DFT results

an a-Hf0.8Y0.2O1.38N0.35/4H-SiC gate stack was studied in dielectric-dependent PBE0 (remark: a learned potential made the glass), where its computed band-gap energy of the gate insulator equals 4.762 eV.